First-principles data

crystal & symmetry & method & elastic constant (C44) [GPa] & elastic constant (C55) [GPa] & elastic constant (C66) [GPa] & elastic constant (C15) [GPa] & elastic constant (C25) [GPa] & elastic constant (C35) [GPa] \\
\hline
FeV$_{3}$As$_{4}$ & Pm & r²SCAN & 61.2 & 109 & 111 & 2.3 & -1.5 & 6.4 \\